Computed values

Calculations on Na2PbThSe4 (space group P2/m) with r2SCAN+rVV10 shifted to the HSE06 gap yield a refractive index at long wavelengths of 2.60, an electronic permittivity of 6.73, a refractive index at 589 nm of 2.83, a birefringence at long wavelengths of 0.227, a birefringence at 589 nm of 0.311 and an onset of direct absorption at 1 per μm of 3.01 eV.
With HSE06, we obtain for monoclinic VBi2SbO8 (space group #13) (2 + 2 superlattice) a mean distance from Sb to its 4 nearest neighbours of 1.965 Å.